Calculated properties

crystal, symmetry, case, theory, calculated CBM − VBM energy difference with spin-orbit interaction (negative for overlap) [eV]
ordered Mg0.5Cd0.5Te2, "R-3, No. 148", "temperature: 900, doping: 19", r2SCAN's bands with HSE06's correction to the gap (with spin-orbit coupling), 1.35